Within r2SCAN, Ba4 Ga3 Ir2 (C2/m) is found to have an energy above the convex hull of 55 meV per atom, an E$_{coh}$ per atom of 3.88 eV atom⁻¹, a total density of states (TDOS) at E$_{F}$ of 0.52 per eV per atom, a γ$_{bare}$ of 11.07 mJ/(mol K²), a calculated density of 7.17 g/cm^3 and a ΔH$_{f}$ (incl. SOC) of -0.438 eV atom⁻¹.
VFeCo2 (R-3m) was studied in r2SCAN, where its energy above the convex hull equals 176 meV per atom, its E$_{coh}$ per atom equals 4.71 eV atom⁻¹, its total density of states (TDOS) at E$_{F}$ equals 0.77 per eV per atom, its γ$_{bare}$ equals 7.24 mJ/(mol K²) and its calculated density equals 8.25 g/cm^3.
Au2 Hg1 Th1 (Fm$\bar{3}$m) was studied in r2SCAN, where its energy above the convex hull equals 10 meV per atom, its E$_{coh}$ per atom equals 3.91 eV atom⁻¹, its total density of states (TDOS) at E$_{F}$ equals 0.51 per eV per atom, its γ$_{bare}$ equals 4.80 mJ/(mol K²), its calculated density equals 15.21 g/cm^3 and its ΔH$_{f}$ (incl. SOC) equals -0.617 eV atom⁻¹.
Sr6PS2Br3 (C2/m) was studied in r²SCAN+rVV10, where its energy above the convex hull equals 51 meV per atom, its E$_{coh}$ per atom equals 4.15 eV atom⁻¹, its total density of states (TDOS) at E$_{F}$ equals 0.36 per eV per atom, its γ$_{bare}$ equals 10.2 mJ/(mol K²) and its calculated density equals 4.09 g/cm^3.
Ag2 Se4 V1 (P$\bar{4}$2m) was studied in r²SCAN+rVV10, where its energy above the convex hull equals 119 meV per atom, its E$_{coh}$ per atom equals 3.47 eV atom⁻¹, its total density of states (TDOS) at E$_{F}$ equals 0.52 per eV per atom, its γ$_{bare}$ equals 8.47 mJ/(mol K²) and its calculated density equals 5.12 g/cm^3.
Within r2SCAN, Sc2 Se1 Y1 (Cmcm) is found to have an energy above the convex hull of 102 meV per atom, an E$_{coh}$ per atom of 4.58 eV atom⁻¹, a total density of states (TDOS) at E$_{F}$ of 0.64 per eV per atom, a γ$_{bare}$ of 6.04 mJ/(mol K²) and a calculated density of 4.62 g/cm^3.
Bi2 Hf6 Si1 (P$\bar{6}$2m) was studied in r2SCAN, where its energy above the convex hull equals 0.0 meV per atom, its E$_{coh}$ per atom equals 5.67 eV atom⁻¹, its total density of states (TDOS) at E$_{F}$ equals 0.49 per eV per atom, its γ$_{bare}$ equals 10.35 mJ/(mol K²), its calculated density equals 12.94 g/cm^3 and its ΔH$_{f}$ (incl. SOC) equals -0.390 eV atom⁻¹.
Within r2SCAN, Sc4RhCu2Ga (R-3m) is found to have an energy above the convex hull of 0.0 meV per atom, an E$_{coh}$ per atom of 4.61 eV atom⁻¹, a total density of states (TDOS) at E$_{F}$ of 0.59 per eV per atom, a γ$_{bare}$ of 11.20 mJ/(mol K²) and a calculated density of 5.75 g/cm^3.